DFT results

monoclinic Ce₈CrS₁₇ (C2/m) by r2SCAN => cell volume (52 atoms) 1180 Å³
monoclinic ScInN₂ (C2/m) by PBEsol => cell volume V 190.0 Å³, number of atoms in the cell 16
rutile MgF₂ by revPBE+D3 => unit cell volume (Z = 2) 67.68 Å³
Pt3Al (P-6m2) by PBEsol => volume of the unit cell 59.06 Å³, number of formula units Z 1
orthorhombic Sr₂LaSi₅ (Cmcm) by r²SCAN+rVV10 => unit cell volume 743.7 Å³, number of atoms in the cell 32, volume per atom 23.24 Å³
tetragonal CsRbSrF₄ (I4mm) by r2SCAN => conventional cell volume (Z = 2) 323.4 Å³
LaSeO3F (P-1) by mBEEF => unit cell volume 235.2 Å³, number of formula units Z 2
KSrCrCl6 (P-31c) by r²SCAN+U+rVV10 => unit cell volume 514.3 Å³, number of formula units Z 2, volume per atom 28.57 Å³
tetragonal Fr₃Hg₂Cl₇ (I4/mmm) by r²SCAN+rVV10 => conventional cell volume 784.3 Å³, number of atoms in the cell 24
tetragonal Hf₂TaSi₂ (P4/mbm) by PET-OMat-S (machine-learned potential) => unit cell volume (10 atoms) 172.9 Å³
Al2CO (R3m) by SevenNet-l3i5 (machine-learned potential) => unit-cell volume (hexagonal axes) 141.0 Å³, number of atoms in the cell 12
orthorhombic P₂OS₂ (Cmc2₁) by HSE06+D3(BJ) => unit-cell volume 383.0 Å³, number of formula units Z 4